Calculated properties

Sr₂P (R3̄m, #166)
functional: r2SCAN+rVV10
m(Sr): 0.04 μ_B
m(P): 0.07 μ_B

Cs₃CeY₂S₆ (C2/m, #12)
functional: r2SCAN+rVV10
m(Ce): 0.99 μ_B

FePtCu (P2₁/m, #11)
functional: r²SCAN
m(Fe): 3.20 μ_B
m(Pt): 0.31 μ_B
m(Cu): 0.05 μ_B

CoNi₅Pt₆ (Cmmm, #65)
functional: r²SCAN
m(Co): 2.29 μ_B

KNaOsF6 (P312)
functional: r²SCAN
m(Os): 1.01 μ_B

Li₄CeP₂ (R3̄m, #166)
functional: r²SCAN
m(Ce): 1.11 μ_B

Tl₄NpS₄ (C2/m, #12)
functional: r2SCAN+rVV10
m(Np): 2.94 μ_B

Tl₂CeYS₄ (P2/m, #10)
functional: r2SCAN+rVV10
m(Ce): 0.99 μ_B

Ba₂Ni₃N₂ (Aea2, #41)
functional: r²SCAN
m(N): 0.10 μ_B

InTiSnCl₆ (C2, #5)
functional: r2SCAN+U+rVV10
m(Ti): 0.83 μ_B

NaLiPaBr₆ (P3̄1c, #163)
functional: r2SCAN+rVV10
m(Pa): 0.97 μ_B

SrCo₂P₂N (I4/mmm, #139)
functional: r²SCAN
m(Co): 0.35 μ_B

Ta2CrCo3 (R-3m)
functional: r²SCAN
m(Ta): -0.12 μ_B
m(Cr): 1.61 μ_B
m(Co): 1.44 μ_B

Rh₂Pd₃ (R3̄m, #166)
functional: r²SCAN
m(Rh): 0.15 μ_B

CePdIn2 (Cmcm)
functional: r²SCAN
m(Ce): 1.06 μ_B

C₁₂H₂₄Ba₂Cl₂N₄NiO₁₈ (P1̄, #2)
functional: r2SCAN+U+rVV10
m(Ni): 1.70 μ_B

CeUPu₂N₄ (P2/m, #10)
functional: r²SCAN
m(Ce): 0.36 μ_B
m(U): -0.99 μ_B

Sr4Mg (I4/mmm)
functional: r²SCAN
m(Mg): 0.06 μ_B

EuSn₅I₁₂ (C2/m, #12)
functional: r2SCAN+rVV10
m(Eu): 6.92 μ_B

RhPt₆In (C2/m, #12)
functional: r²SCAN
m(Rh): 0.85 μ_B

Eu₂GeI₆ (P3̄1m, #162)
functional: r2SCAN+rVV10
m(Eu): 6.92 μ_B

Mn₂Ni₅Si (Pbam, #55)
functional: r²SCAN
m(Mn): 3.60 μ_B
m(Si): -0.06 μ_B

Ni8Pt6Al (P-1)
functional: r²SCAN
m(Al): -0.03 μ_B

FeCr₂Ti₃(PO₄)₆ (P1, #1)
functional: r2SCAN+U
m(Fe): 3.46 μ_B